compound, symmetry, method, result
orthorhombic Ti2ZnN, #63, DFT (PBEsol), density of states within about 0.2 eV of the Fermi level 0.585 states/eV per atom
rhombohedral Sc2SeTe, #160, optPBE-vdW, "density of states within about 0.2 eV of the Fermi level 0.752 states/eV per atom; mean Fermi velocity 2.603 10⁵ m/s; Drude plasma energy (mean over directions) 2.438 eV; Drude plasma energy (in the basal plane) 2.661 eV; Drude plasma energy (along c) 1.915 eV; resistivity times mean free path, ρλ (mean over directions) 25.32 10⁻¹⁶ Ω m²"